Computed values

Q: What does r²SCAN+rVV10 give for tetragonal La<sub>2</sub>CuSb<sub>4</sub> (space group P-4m2, #115)?
A: The enthalpy of formation is -0.93 eV/atom.

Task: estimate the DFT (PBEsol) result for the (10-10) face of rhombohedral MgHfAs<sub>2</sub> (space group R-3m, #166) (5.5 Å thick film) (remark: doubtful: the gap is so narrow that the bands may be crossed or inverted).
Answer: theoretical E<sub>g</sub>^dir 0.205 eV